Calculated properties

| Crystal | Space group | Functional | Result |
|---|---|---|---|
| potassium chloride KCl2 | I4/mmm | DFT-r2SCAN | unit cell volume 389.1 Å³; number of atoms in the cell 12 |
| Ti2SiTe2 | R-3m | r2SCAN+rVV10 | volume of the conventional unit cell (hexagonal axes) 336.4 Å³; number of formula units Z 3 |
| perovskite KZnF3 | Pm-3m | MACE-MPA-0 (machine-learned potential) | unit-cell volume (Z = 1) 70.97 Å³ |
| uranium beryllium carbide U2BeC2 | I4/mmm | DFT-r2SCAN | cell volume (Z = 2) 137.9 Å³ |
| intermetallic Ti3MnPd4 | P4/mmm | PET-OMat-S (machine-learned potential) | unit-cell volume 120.5 Å³; number of formula units Z 1 |
| hafnium tungsten silicide Hf3WSi2 | C2 | LAK | unit cell volume (Z = 4) 424.5 Å³; volume per atom 17.69 Å³ |
| InAlPAs | R3m | DFT (LDA) | unit cell volume (hexagonal axes) 282.8 Å³; number of atoms in the cell 12 |
| delafossite AgInO2 | - | DFT-PBE | volume of the unit cell (hexagonal axes) 184.4 Å³; number of atoms in the cell 12 |